* Ba4PtO6 [#167], neutral barium self-interstitial, 44-atom supercell: PBEsol net spin magnetisation per cell 2 μB, maximum spin magnetic moment on a single atom 0.417 μB
* Ba2LaNbO6 [P21/c], neutral Nb-on-La antisite, 40-atom cell: r2SCAN (remark: doubtful: the moment doesn't fit the electron count, so bands are partly filled on this k-mesh) net spin magnetisation per cell 0.888 μB, maximum spin magnetic moment on a single atom 0.449 μB
* HfNAt, oxygen-on-nitrogen substitution in a sheet, substituted fraction x = 1/8: LDA (remark: doubtful) net spin magnetisation per cell 0.333 μB, maximum spin magnetic moment on a single atom 0.033 μB
* Na5Co2S4Br [#107], neutral vacant cobalt site, 36-atom supercell: r2SCAN net spin magnetisation per cell 5 μB, maximum spin magnetic moment on a single atom 2.582 μB